Q: What does r²SCAN give for La2AuSn [Amm2]?
A: The interband ε2 (3 eV) is 9.1 and the interband ε2 (5 eV) is 10.

Task: estimate the r²SCAN result for Hf3Cu2In3 [P-62m].
Answer: interband ε2 (3 eV) 13 and interband ε2 (5 eV) 12

Task: estimate the r²SCAN result for Fe3Co5 [R-3m].
Answer: interband ε2 (3 eV) 20 and interband ε2 (5 eV) 4.6

Task: estimate the r²SCAN result for Y2AsSe [P4/mmm].
Answer: interband ε2 (0.5 eV) 7.4, interband ε2 (0.75 eV) 4.3, interband ε2 (1 eV) 1.7, interband ε2 (1.25 eV) 0.88, interband ε2 (1.5 eV) 1.3 and interband ε2 (2 eV) 2.4

Task: estimate the r²SCAN result for Nb10Ge6N [P-31m].
Answer: interband ε2 (3 eV) 14 and interband ε2 (5 eV) 12

Q: What does r²SCAN give for Zr5Nb [P-62m]?
A: The interband ε2 (3 eV) is 17 and the interband ε2 (5 eV) is 9.2.

Task: estimate the r²SCAN result for SrAg2Sn2 [I4/mmm].
Answer: interband ε2 (0.5 eV) 21, interband ε2 (0.75 eV) 16, interband ε2 (1 eV) 10, interband ε2 (1.25 eV) 8.9, interband ε2 (1.5 eV) 7.6 and interband ε2 (2 eV) 10

Task: estimate the r²SCAN result for MgIn2 [Immm].
Answer: interband ε2 (3 eV) 4.6 and interband ε2 (5 eV) 0.84